[PET-MAD-S 1.6 (machine-learned potential)] Al1 As2 B1 (space group Cm, monoclinic): cell volume V (24 atoms) = 464.7 Å³